{"formula": "BaRu2Sb2", "sg": "I4/mmm, no. 139", "xc": "r²SCAN+rVV10", "interband ε2 (0.5 eV)": 19, "interband ε2 (0.75 eV)": 14, "interband ε2 (1 eV)": 18, "interband ε2 (1.25 eV)": 25, "interband ε2 (1.5 eV)": 16, "interband ε2 (2 eV)": 16}
{"formula": "Mo4CrMnFe2Pt8", "sg": "P4/mmm, no. 123", "xc": "r²SCAN", "remark": "the magnetic order is undecided", "net moment [μB/atom]": 0.4}